TiVFe$_{4}$ (F$\bar{4}$3m, #216) | r2SCAN meta-GGA | electric field gradient V$_{zz}$ at Ti 0.00 ×10²¹ V/m² | electric field gradient V$_{zz}$ at V 0.00 ×10²¹ V/m² | electric field gradient V$_{zz}$ at Fe -6.53 ×10²¹ V/m² | asymmetry parameter η of the Fe EFG tensor 0.00
IrTeSe$_{2}$ (P1, #1) | r2SCAN meta-GGA | ratio of bulk to shear moduli (K/G) 1.91 | longitudinal wave speed c$_{L}$ 3.37 km/s | shear sound velocity 1.87 km/s | Debye-averaged speed of sound 2.09 km/s | Debye temperature 214 K | glass limit of κ$_{lat}$ 0.47 W/m·K
PbPdF$_{4}$ (I4/mcm, #140) | r2SCAN meta-GGA | ΔH$_{f}$ -2.00 eV per atom
BaGaSnH (P3m1, #156) | HSE06 with spin–orbit coupling | relaxation-time-normalized electrical conductivity of the undoped crystal at 600 K 0.0039 ×10¹⁸ per Ω m s | relaxation-time-normalized electrical conductivity of the undoped crystal at 900 K 0.081 ×10¹⁸ per Ω m s
Pa$\bar{3}$ CuS$_{2}$ (100) on top of P$\bar{3}$m1 CaZn$_{2}$As$_{2}$ (10$\bar{1}$1) | r2SCAN+rVV10 (remark: this method failed a lab check: work of separation) | work of interfacial separation 0.69 J m-2
Sc$_{3}$Fe$_{7}$Ga$_{2}$ (R$\bar{3}$m, #166) | r2SCAN meta-GGA | fractional change in magnetic moment per fractional change in volume 1.07 | modulus of hydrostatic compression 112 GPa
gallium(III) iodate (Ga(IO$_{3}$)$_{3}$) (P6$_{3}$, #173), fluorine-on-oxygen substitution, site 6c at 0.05 0.22 0.89 | HSE06 hybrid DFT | (+1/-1) charge transition level above the VBM 2.72 eV | (+1/-1) charge transition level below the CBM 2.19 eV
corundum-type Mg$_{4}$Ta$_{2}$O$_{9}$ | r2SCAN meta-GGA | slope of E$_{g}$(T) at 300 K from lattice expansion alone -0.01 meV/K | thermal-expansion term of the zero-point band-gap renormalisation -8 meV | thermal expansion contribution to the band gap renormalization at 300 K (including zero-point expansion) -8 meV
HoPdGa$_{2}$ (Cmcm, #63) | r2SCAN meta-GGA | second-order elastic constant C$_{11}$ 191 GPa | second-order elastic constant C$_{12}$ 68.8 GPa | second-order elastic constant C$_{13}$ 97.3 GPa | second-order elastic constant C$_{22}$ 191 GPa | second-order elastic constant C$_{23}$ 64.2 GPa | second-order elastic constant C$_{33}$ 155 GPa
Hg$_{2}$Be$_{3}$S$_{5}$ (R3m, #160) | PET-OMat-S (machine-learned potential) | isotropic shear modulus μ (Hill approximation) 32.63 GPa | VRH Young's modulus 84.18 GPa | c$_{11}$ 94.10 GPa | c$_{12}$ 40.68 GPa | c$_{13}$ 45.02 GPa | c$_{33}$ 174.8 GPa
Na3InP2 (Ibam), -3% biaxial strain in the (001) plane, other dimensions held | r2SCAN meta-GGA | strain energy 7.800 meV per atom | average in-plane normal stress (+ tensile, − compressive) -1.746 GPa
Mg$_{3}$Rh$_{3}$Sb (R$\bar{3}$m, #166) | r2SCAN meta-GGA | unscreened Drude plasma energy 3.32 eV | position of the lowest plasmon resonance 16.43 eV | plasmonic figure of merit −ε′/ε″ at 633 nm 0.09 | opaque-surface solar absorptance α$_{sol}$ 42 % | T$_{lum}$ (film thickness 10 nm) 23 % | energy width ΔE of the hyperbolic window 0.00 eV
BaCa$_{4}$Se$_{5}$ (C2/m, #12), n-type carriers | HSE06 with spin–orbit coupling | S (300 K, doping 1e+18 cm⁻³) -482 μV K⁻¹ | S (300 K, doping 1e+19 cm⁻³) -289 μV K⁻¹ | S (300 K, doping 1e+20 cm⁻³) -121 μV K⁻¹ | S (300 K, doping 1e+21 cm⁻³) -30 μV K⁻¹
Ni3Ir3Ga2 (Pmmm) | r2SCAN meta-GGA | volume 12.7 Å³/atom
YBiWO$_{6}$ (P$\bar{3}$1c, #163) | r2SCAN meta-GGA | E above hull 118 meV per atom | atomisation energy per atom 5.96 eV per atom | ρ 7.57 g/cm³ | formation energy with SOC -2.399 eV per atom
Zr$_{2}$TaMn$_{3}$ (P4/mmm, #123), on the lattice of Ti2TaMn3 | r2SCAN meta-GGA (remark: doubtful: the cells may be in different spin or electronic states, so their differences needn't come from the stated change) | D(E) averaged from about 0.2 eV below to about 0.2 eV above E$_{F}$ 0.585 states/eV per atom